Computed values

formula & space group & functional & result \\
\hline
B2 ZnTi & - & DFT (r2SCAN) & cell volume (2 atoms) 30.52 Å³ \\
LaSrMgIn & F-43m & DFT (PBEsol) & cell volume (Z = 4) 498.1 Å³ \\
SrNaN & #129 & DFT (r2SCAN) & cell volume (Z = 2) 102.4 Å³ \\
Pd$_3$MoTi$_4$ & #123 & HISS & cell volume 124.5 Å³; number of atoms in the cell 8 \\
Cd$_3$Cu$_2$P$_{10}$ & #160 & DFT (PBE) & cell volume (hexagonal axes, Z = 3) 890.5 Å³ \\
TiCr$_2$Te$_4$ & #12 & DFT (r2SCAN) & cell volume 355.7 Å³; number of formula units Z 2; volume per atom 25.41 Å³ \\
Nb3GeC2 & P63/mmc & DFT (r2SCAN) & cell volume 159.4 Å³; number of formula units Z 2; volume per atom 13.28 Å³ \\
Ga3P2As & Pmm2 & DFT (r2SCAN) & cell volume (Z = 2) 252.5 Å³; volume per atom 21.04 Å³ \\
Co$_6$YCeB$_4$ & #191 & DFT (r2SCAN) & cell volume (12 atoms) 129.8 Å³; volume per atom 10.82 Å³ \\
InAu$_5$Si & #123 & DFT (r2SCAN) & cell volume (Z = 1) 126.9 Å³; volume per atom 18.13 Å³ \\
TiMnAl2 & Cmcm & DFT (r2SCAN) & cell volume 251.2 Å³; number of formula units Z 4; volume per atom 15.70 Å³ \\
RbAuCl4 & C2/c & HSE06+D3 & cell volume 675.8 Å³; number of formula units Z 4 \\
InAlCu$_{10}$ & #189 & DFT (PBEsol) & cell volume 148.0 Å³; number of formula units Z 1 \\
GaInSe$_3$ & #155 & MACE-MPA-0 (machine-learned potential) & cell volume (hexagonal axes, Z = 6) 729.6 Å³ \\
Ni$_3$WP$_{12}$ & #148 & DFT (r2SCAN) & cell volume (hexagonal axes) 748.3 Å³; number of atoms in the cell 48; volume per atom 15.59 Å³ \\
Al$_4$Cu & #71 & PET-MAD-S 1.6 (machine-learned potential) & cell volume (10 atoms) 148.5 Å³ \\